| crystal | symmetry | functional | average Bader charge of Zr [e] | average Bader charge of Ag [e] |
|---|---|---|---|---|
| Zr<sub>3</sub>Ag<sub>2</sub> | I4/mmm | DFT-r2SCAN | 0.50 | -0.75 |